Q: What does r2SCAN+rVV10 give for α-Al(110)/tetragonal Bi2O2Se(103)?
A: The shortest nearest-neighbour distance across the interface is 1.82 angstrom.

Task: estimate the r2SCAN+rVV10 result for tetragonal Nb5Si3(100)/tetragonal Cu2ZnGeS4(001).
Answer: shortest nearest-neighbour distance across the interface 2.31 angstrom and interfacial dipole -0.71 eV

Task: estimate the r2SCAN+rVV10 result for orthorhombic Ru5Si3(110)/cubic PbTe(110).
Answer: shortest nearest-neighbour distance across the interface 2.59 angstrom

Q: What does r2SCAN+rVV10 give for orthorhombic Pd3S(110)/sulvanite-type Cu3VSe4(110)?
A: The shortest nearest-neighbour distance across the interface is 2.38 angstrom and the interfacial dipole is -0.65 eV.

Task: estimate the r2SCAN+rVV10 result for I41md NbAs(001) on Fm-3m Rh(111), fit 3.
Answer: shortest nearest-neighbour distance across the interface 2.50 angstrom and work function difference (NbAs minus Rh) -0.913 eV

Task: estimate the r2SCAN+rVV10 result for L12 NbIr3(111)/orthorhombic Al4CO4(010).
Answer: shortest nearest-neighbour distance across the interface 2.10 angstrom and interfacial dipole 0.21 eV

Task: estimate the r2SCAN+rVV10 result for hexagonal Mg(10-11)/tetragonal ScPO4(100).
Answer: shortest nearest-neighbour distance across the interface 1.98 angstrom and interfacial dipole 0.127 eV

Task: estimate the r2SCAN+rVV10 result for P42/mnm FeF2(110) on P3221 SiO2(01-11).
Answer: shortest nearest-neighbour distance across the interface 1.61 angstrom

Task: estimate the r2SCAN+rVV10 result for Cmcm Y3Ge4(001) on R-3m GeSb2Te4(0001).
Answer: shortest nearest-neighbour distance across the interface 2.81 angstrom

Task: estimate the r2SCAN+rVV10 result for hexagonal Nb2AlC(10-10)/orthorhombic Ag2GeS3(100).
Answer: shortest nearest-neighbour distance across the interface 2.28 angstrom and interfacial dipole -0.90 eV

Task: estimate the r2SCAN+rVV10 result for rutile IrO2(100)/hexagonal MoTe2(0001).
Answer: shortest nearest-neighbour distance across the interface 2.66 angstrom and interfacial dipole 1.57 eV

Q: What does r2SCAN+rVV10 give for monoclinic Co2Al9(101)/AlB2-type YSi2(10-11)?
A: The shortest nearest-neighbour distance across the interface is 2.14 angstrom and the work function difference (Co2Al9 minus YSi2) is 0.0515 eV.

Task: estimate the r2SCAN+rVV10 result for Fm-3m YP(100) on P63/mmc InSe(0001).
Answer: shortest nearest-neighbour distance across the interface 3.29 angstrom and interfacial dipole -0.234 eV

Task: estimate the r2SCAN+rVV10 result for Fm-3m Pd(110) on Pcca BiGaO3(001), fit 2.
Answer: shortest nearest-neighbour distance across the interface 1.99 angstrom and interfacial dipole -0.285 eV

Task: estimate the r2SCAN+rVV10 result for C49 ZrSi2(021)/rhombohedral CaCN2(01-12).
Answer: shortest nearest-neighbour distance across the interface 1.90 angstrom and interfacial dipole 1.70 eV

Q: What does r2SCAN+rVV10 give for P4/mmm TaRu(101) on Pnma ThSe2(100)?
A: The shortest nearest-neighbour distance across the interface is 2.40 angstrom and the interfacial dipole is -0.36 eV.

Task: estimate the r2SCAN+rVV10 result for cubic Cu3NbSe4(100)/PbFCl-type LaSF(001).
Answer: shortest nearest-neighbour distance across the interface 2.33 angstrom

Task: estimate the r2SCAN+rVV10 result for hexagonal Tb(0001)/cubic GeTe(111).
Answer: shortest nearest-neighbour distance across the interface 2.87 angstrom and interfacial dipole -0.97 eV

Task: estimate the r2SCAN+rVV10 result for tetragonal NbAs(001)/orthorhombic Ge2ON2(010).
Answer: shortest nearest-neighbour distance across the interface 2.04 angstrom

Task: estimate the r2SCAN+rVV10 result for I4/mcm Mo5Si3(110) on Pn-3m SiC2N4(110), fit 2.
Answer: shortest nearest-neighbour distance across the interface 1.98 angstrom

Q: What does r2SCAN+rVV10 give for hexagonal NbB2(10-11)/zinc-blende ZnTe(110)?
A: The shortest nearest-neighbour distance across the interface is 2.19 angstrom and the interfacial dipole is -0.15 eV.

Task: estimate the r2SCAN+rVV10 result for bcc Ra(111)/hexagonal InN(0001)A.
Answer: shortest nearest-neighbour distance across the interface 2.48 angstrom and interfacial dipole -1.99 eV

Q: What does r2SCAN+rVV10 give for fcc Rh(111)/hexagonal WS2(0001)?
A: The shortest nearest-neighbour distance across the interface is 2.34 angstrom and the interfacial dipole is 0.47 eV.

Q: What does r2SCAN+rVV10 give for tetragonal HfSiS(001)/tetragonal Cu2HgSiTe4(103)?
A: The shortest nearest-neighbour distance across the interface is 2.26 angstrom and the interfacial dipole is -0.01 eV.